| Crystal | Symmetry | Theory | Volume [Å³/atom] |
|---|---|---|---|
| In2Si2Te3S3 | #8 | r2SCAN+D3(BJ) | 27 |